Simulation summary

Li incorporated on the Zn sublattice in orthorhombic Zn$_{2}$SnO$_{4}$ (zinc tin oxide) [Cmmm] was studied in DD-RSH-CAM (remark: further charges may be stable), where its (0/−1) CTL above the VBM equals 2.00 eV and its (0/−1) CTL below the CBM equals 1.71 eV.
Within HSE, H at an interstitial site in low carnegieite (NaAlSiO$_{4}$) is found to have a (+1/−1) CTL above the VBM of 4.70 eV and a (+1/−1) CTL below the CBM of 1.82 eV.